First-principles data

Within r²SCAN, Rh2ZnIn5 (space group P4_2/m) is found to have a modulus of rigidity (G) of 44.0 GPa, a modulus of elasticity of 114 GPa, a Poisson's ratio (μ) of 0.29, a D_calc of 8.18 g/cm^3, a modulus of hydrostatic compression of 91.8 GPa and a universal anisotropy of 0.46.

Within r²SCAN, Y2Pt6Sn (space group C2/m) is found to have a modulus of rigidity (G) of 48.4 GPa, a modulus of elasticity of 132 GPa, a Poisson's ratio (μ) of 0.36, a D_calc of 14.3 g/cm^3, a modulus of hydrostatic compression of 161 GPa and a universal anisotropy of 0.92.

V3Ir2Pt3 (space group Immm) was studied in r²SCAN, where its modulus of rigidity (G) equals 136 GPa, its modulus of elasticity equals 345 GPa, its Poisson's ratio (μ) equals 0.27, its D_calc equals 16.3 g/cm^3, its modulus of hydrostatic compression equals 248 GPa and its universal anisotropy equals 0.53.

NaLi3BaB6O12 (space group R-3) was studied in r²SCAN, where its modulus of rigidity (G) equals 35.8 GPa, its modulus of elasticity equals 91.2 GPa, its Poisson's ratio (μ) equals 0.27, its D_calc equals 3.03 g/cm^3, its modulus of hydrostatic compression equals 66.6 GPa and its universal anisotropy equals 0.21.

Cu3NbTe3Se (space group R3m) was studied in r2SCAN+rVV10, where its modulus of rigidity (G) equals 25.6 GPa, its modulus of elasticity equals 63.1 GPa, its Poisson's ratio (μ) equals 0.23, its D_calc equals 6.23 g/cm^3, its modulus of hydrostatic compression equals 39.0 GPa and its universal anisotropy equals 0.05.

Within r²SCAN, RbRh5S8 (space group C2/m) is found to have a modulus of rigidity (G) of 35.7 GPa, a modulus of elasticity of 92.8 GPa, a Poisson's ratio (μ) of 0.30, a D_calc of 5.38 g/cm^3, a modulus of hydrostatic compression of 71.1 GPa and a universal anisotropy of 0.98.

Within r²SCAN, Mn4FeZnN2 (space group P-6m2) is found to have a modulus of rigidity (G) of 86.9 GPa, a modulus of elasticity of 205 GPa, a Poisson's ratio (μ) of 0.18, a D_calc of 6.74 g/cm^3, a modulus of hydrostatic compression of 107 GPa and a universal anisotropy of 0.01.

Within r²SCAN, Cu2ZrTe2S (space group C2/m) is found to have a modulus of rigidity (G) of 23.1 GPa, a modulus of elasticity of 59.6 GPa, a Poisson's ratio (μ) of 0.29, a D_calc of 5.94 g/cm^3, a modulus of hydrostatic compression of 44.8 GPa and a universal anisotropy of 0.69.

Within r2SCAN+rVV10, Zn2SiSe4 (space group I-4) is found to have a modulus of rigidity (G) of 29 GPa and a modulus of elasticity of 74 GPa.

Within r2SCAN+rVV10, Na2Ca3Cl8 (space group C2/m) is found to have a modulus of rigidity (G) of 5.7 GPa, a modulus of elasticity of 15.3 GPa, a Poisson's ratio (μ) of 0.35, a D_calc of 2.10 g/cm^3, a modulus of hydrostatic compression of 12.0 GPa and a universal anisotropy of 5.4.

Within r²SCAN, CrAl2 (space group Pnma) is found to have a modulus of rigidity (G) of 72.8 GPa, a modulus of elasticity of 176 GPa, a Poisson's ratio (μ) of 0.21, a D_calc of 3.97 g/cm^3, a modulus of hydrostatic compression of 100 GPa and a universal anisotropy of 0.60.

Within r²SCAN, EuNi2P4 (space group Fddd) is found to have a modulus of rigidity (G) of 55.4 GPa, a modulus of elasticity of 143 GPa, a Poisson's ratio (μ) of 0.29, a D_calc of 5.72 g/cm^3, a modulus of hydrostatic compression of 116 GPa and a universal anisotropy of 0.17.

As measured, CoNi (fcc, Fm-3m) has a shear modulus of 69.6 GPa and a Young's modulus of 183.4 GPa (tensile test). CoNi (space group Pmma) was studied in r²SCAN, where its modulus of rigidity (G) equals 95 GPa and its modulus of elasticity equals 250 GPa.

Mg2Pd2Au3 (space group C2/m) was studied in r²SCAN, where its modulus of rigidity (G) equals 37.8 GPa, its modulus of elasticity equals 103 GPa, its Poisson's ratio (μ) equals 0.36, its D_calc equals 12.2 g/cm^3, its modulus of hydrostatic compression equals 127 GPa and its universal anisotropy equals 0.96.

IrIn3F (space group Cmmm) was studied in r2SCAN+rVV10, where its modulus of rigidity (G) equals 21.4 GPa, its modulus of elasticity equals 58.1 GPa, its Poisson's ratio (μ) equals 0.36, its D_calc equals 6.98 g/cm^3, its modulus of hydrostatic compression equals 66.7 GPa and its universal anisotropy equals 12.

YZr2Fe9 (space group R-3m) was studied in r²SCAN, where its modulus of rigidity (G) equals 78.3 GPa, its modulus of elasticity equals 198 GPa, its Poisson's ratio (μ) equals 0.26, its D_calc equals 7.28 g/cm^3, its modulus of hydrostatic compression equals 139 GPa and its universal anisotropy equals 0.08.

VPd4Cu (space group Pmmm) was studied in r²SCAN, where its modulus of rigidity (G) equals 61.2 GPa, its modulus of elasticity equals 165 GPa, its Poisson's ratio (μ) equals 0.35, its D_calc equals 10.6 g/cm^3, its modulus of hydrostatic compression equals 177 GPa and its universal anisotropy equals 1.5.

SrIrTeO6 (space group P312) was studied in r²SCAN, where its modulus of rigidity (G) equals 46.1 GPa, its modulus of elasticity equals 121 GPa, its Poisson's ratio (μ) equals 0.31, its D_calc equals 6.51 g/cm^3, its modulus of hydrostatic compression equals 94.2 GPa and its universal anisotropy equals 0.92.

Within r²SCAN, La6AuIn (space group I4/mmm) is found to have a modulus of rigidity (G) of 16.4 GPa, a modulus of elasticity of 43.0 GPa, a Poisson's ratio (μ) of 0.32, a D_calc of 7.36 g/cm^3, a modulus of hydrostatic compression of 38.8 GPa and a universal anisotropy of 0.34.

BaCuZnAl (space group R3m) was studied in r²SCAN, where its modulus of rigidity (G) equals 22.2 GPa, its modulus of elasticity equals 57.9 GPa, its Poisson's ratio (μ) equals 0.30, its D_calc equals 5.07 g/cm^3, its modulus of hydrostatic compression equals 47.9 GPa and its universal anisotropy equals 4.1.

Within r²SCAN, Co5FeS8 (space group F-43m) is found to have a modulus of rigidity (G) of 54.2 GPa, a modulus of elasticity of 139 GPa, a Poisson's ratio (μ) of 0.28, a D_calc of 4.73 g/cm^3, a modulus of hydrostatic compression of 106 GPa and a universal anisotropy of 0.12.

Within r2SCAN+U, CuGeO3 (space group P2_1/c) is found to have a modulus of rigidity (G) of 74 GPa and a modulus of elasticity of 194 GPa.

Zr3Ta2Ga2Si (space group Cmcm) was studied in r²SCAN, where its modulus of rigidity (G) equals 96 GPa and its modulus of elasticity equals 239 GPa.

Within r²SCAN, CaPtZnSi2 (space group I-4m2) is found to have a modulus of rigidity (G) of 54.9 GPa, a modulus of elasticity of 142 GPa, a Poisson's ratio (μ) of 0.29, a D_calc of 6.88 g/cm^3, a modulus of hydrostatic compression of 110 GPa and a universal anisotropy of 0.32.

Measurements on Nb5Sb4 (I4/m) find a density of 8.17 g/cm³. Within r²SCAN, Nb5Sb4 (space group I4/m) is found to have a modulus of rigidity (G) of 51.0 GPa, a modulus of elasticity of 131 GPa, a Poisson's ratio (μ) of 0.28, a D_calc of 8.18 g/cm^3, a modulus of hydrostatic compression of 100 GPa and a universal anisotropy of 2.2.

CrNi2Pt (space group P4/mmm) was studied in r²SCAN, where its modulus of rigidity (G) equals 111 GPa, its modulus of elasticity equals 282 GPa, its Poisson's ratio (μ) equals 0.27, its D_calc equals 12.2 g/cm^3, its modulus of hydrostatic compression equals 200 GPa and its universal anisotropy equals 0.49.

Within r2SCAN+D4, WO2(SeO3) (space group P21/c) is found to have a modulus of rigidity (G) of 30 GPa and a modulus of elasticity of 75 GPa.

Within r²SCAN, ScPt7 (space group I4/mmm) is found to have a modulus of rigidity (G) of 82 GPa and a modulus of elasticity of 220 GPa.

Within r²SCAN, Ni3ZnC (space group Pm-3m) is found to have a modulus of rigidity (G) of 60 GPa and a modulus of elasticity of 166 GPa.

ordered ZnSn0.5Ge0.5As2 (space group I-4) was studied in r²SCAN, where its modulus of rigidity (G) equals 39.2 GPa, its modulus of elasticity equals 98.1 GPa, its Poisson's ratio (μ) equals 0.25, its D_calc equals 5.40 g/cm^3, its modulus of hydrostatic compression equals 65.8 GPa and its universal anisotropy equals 0.52.

NdCuTe2 (space group P21/c) was studied in r2SCAN+rVV10, where its modulus of rigidity (G) equals 29 GPa and its modulus of elasticity equals 74 GPa.

VCu2Zn3 (space group P4/mmm) was studied in r²SCAN, where its modulus of rigidity (G) equals 61.3 GPa, its modulus of elasticity equals 159 GPa, its Poisson's ratio (μ) equals 0.29, its D_calc equals 8.01 g/cm^3, its modulus of hydrostatic compression equals 128 GPa and its universal anisotropy equals 1.7.